Q: What does an estimate of Ce³⁺'s light (r2SCAN+U ΔSCF and a learned potential's force constants, scaled to measurement) give for AlGaSr2Li2N4 [P-1, #2]?
A: The predicted energy of the 5d–4f luminescence of Ce³⁺ is 1.54 eV.